Calculated properties

Crystal & Space group & Functional & Sc 3d contribution to N(E$_F$) in states per eV per Sc atom & Hf 5d contribution to N(E$_F$) in states per eV per Hf atom & Zr 4d contribution to N(E$_F$) in states per eV per Zr atom \\
\hline
Hf$_2$Sc$_2$Zr$_3$ & C2/m & DFT (r2SCAN) & 0.70 & 0.81 & 0.82 \\